First-principles data

[r2SCANh] triclinic Li3NbMo2Se4 [P-1]: unit cell volume (Z = 2) = 365.6 Å³, volume per atom = 18.28 Å³
[r2SCAN+U+rVV10] monoclinic Cs2MoCl4F2 [C2/m]: unit cell volume = 504.0 Å³, number of formula units Z = 2
[r2SCAN meta-GGA] orthorhombic Mn2BeB2 [Cmmm]: cell volume V (10 atoms) = 83.50 Å³
[r2SCAN meta-GGA] orthorhombic ZrCoAl4 [Pmma]: cell volume (Z = 2) = 188.4 Å³, volume per atom = 15.70 Å³